Simulation summary

Li2Mg2In3P5 [I-4m2] | an optimally tuned hybrid (PBE-based) | tuned share of exact exchange at short range: 26.5 % | spread of the Wannier function that it's tuned on: 2.85 Å²
AlSn2TaO6 [R3] | an optimally tuned hybrid (PBE-based) | tuned share of exact exchange at short range: 45.4 % | spread of the Wannier function that it's tuned on: 1.97 Å²
Ge2TeI2 [P-3m1] | an optimally tuned hybrid (PBE-based) | tuned share of exact exchange at short range: 20.7 % | spread of the Wannier function that it's tuned on: 5.71 Å²
SrTi2O5 [Pmmn] | an optimally tuned hybrid (PBE-based) | tuned share of exact exchange at short range: 25.4 % | spread of the Wannier function that it's tuned on: 1.07 Å²
KCdCl3 [Pnma] | an optimally tuned hybrid (PBE-based) | tuned share of exact exchange at short range: 47.9 % | spread of the Wannier function that it's tuned on: 1.43 Å²
HgSiSe3 [C2221] | an optimally tuned hybrid (PBE-based) | tuned share of exact exchange at short range: 34.0 % | spread of the Wannier function that it's tuned on: 2.21 Å²
Ca6Ge2Se3S5 [R3m] | an optimally tuned hybrid (PBE-based) | tuned share of exact exchange at short range: 36.0 % | spread of the Wannier function that it's tuned on: 3.99 Å²
TlAgCdSe2 [I-4m2] | an optimally tuned hybrid (PBE-based) | tuned share of exact exchange at short range: 25.5 % | spread of the Wannier function that it's tuned on: 3.02 Å²